Simulation summary

Q: What does r²SCAN give for the Ni-Rh compound Ni3Rh in P63/mmc?
A: The shear modulus is 67 GPa and the Young's modulus is 183 GPa.

Task: estimate the r2SCAN + spin-orbit coupling result for negative charge carriers (e⁻) in bismuth indium sulfide (BiIn3S4) in Cc (remark: The undoped crystal's own electrons and holes change the coefficient by 10 μV/K or more up to 10¹⁸ per cm³ at 900 K, and the second set's often at heavier doping and lower temperature too. Those values hang on the gap, and on giving electrons and holes the same relaxation time. r2SCAN usually makes a gap too narrow. HSE06 gives these bands a gap of 1.05 eV).
Answer: maximum PF/τ at 300 K 2.2 ×10¹⁰ W/(m K² s), maximum PF/τ at 600 K 5.7 ×10¹⁰ W/(m K² s) and maximum PF/τ at 900 K 10 ×10¹⁰ W/(m K² s)

Q: What does GGA-PBEsol give for HgGa4As4Se in R3m (+2.4% [1-100] uniaxial strain)?
A: The volume is 24.0 A^3/atom.

Q: What does r²SCAN give for RbAu(SO4)2 in P-1 (at 300 K)?
A: The median phonon lifetime (heat-carrying modes, minimum-κ direction) is 4.7 ps.

Q: What does r²SCAN give for the Y-Mg-Cu compound Y6MgCu2 in Immm?
A: The magnetic moment per atom is 0.07 μ_B/atom.

Q: What does r²SCAN give for SrTe2O5 in P21/c?
A: The C46 is -1.6 GPa.

Task: estimate the GGA-PBEsol result for Pb substituting for Ni in NiO in R-3m (1 in 14).
Answer: net spin magnetisation per cell 2 μB and largest atomic spin magnetic moment 1.333 μB

Q: What does r2SCAN+U+rVV10 give for Rb2Cu3PaCl12 in C2/m?
A: The average Bader volume of Rb is 28.1 Å3, the average Bader volume of Cu is 13.0 Å3, the average Bader volume of Pa is 17.6 Å3 and the average Bader volume of Cl is 30.6 Å3.

Task: estimate the r2SCAN+U result for Cr2TcAsO6 in P1.
Answer: average spin moment ms per Tc site including the moments it induces 3 μB

Task: estimate the r²SCAN result for Ca2Au in C2/m.
Answer: plasma energy 3.76 eV, rms band velocity at the Fermi level 4.89 ×10⁵ m/s, ρ0λ product 18.8 ×10⁻¹⁶ Ω m², minimum plasma energy ħω_p 3.17 eV, maximum Drude plasma frequency 4.49 eV and ρλ product along the best axis 14.1 ×10⁻¹⁶ Ω m²

Q: What does r²SCAN give for the La-Ir-Cu compound LaIrCu4 in Cmmm?
A: The shear modulus is 56.3 GPa, the Young's modulus is 148 GPa, the Poisson coefficient is 0.32, the crystal density is 10.4 g/cc, the bulk modulus is 136 GPa and the universal anisotropy is 0.28.

Task: estimate the r2SCAN with HSE06 band edges result for an O_i center in Bi2Si3O9 in P63/m (in the growth limit that most favours this defect) (remark: further charges may be stable).
Answer: defect formation energy at the valence band maximum (q = 0) 3.45 eV, defect formation energy at the valence band maximum (q = -1) 5.08 eV and defect formation energy at the valence band maximum (q = -2) 7.77 eV

Task: estimate the r2SCAN+rVV10 result for a (110)-oriented surface of titanium iron nitride (Ti3FeN) in Cmcm (8.6 Å thick film).
Answer: vacuum work function 3.16 eV

Q: What does r²SCAN give for the Au-Ga-Sn compound Au3GaSn in P21/m?
A: The imaginary part of the dielectric constant due to interband transitions at 3 eV is 11 and the imaginary part of the dielectric constant due to interband transitions at 5 eV is 4.8.

Task: estimate the LDA result for Ta substituting for Te in Li2SiTeO6 in R3 (1 in 7).
Answer: net spin magnetisation per cell 0.999 μB and largest atomic spin magnetic moment 0.116 μB

Q: What does HSE give for Cu2ZnSiSe2Te2 in Fmm2 (+2% [001] uniaxial strain)?
A: The calculated Eg^dir is 1.049 eV, the strain energy is 1.476 meV/atom and the uniaxial stress (tension positive) is 1.010 GPa.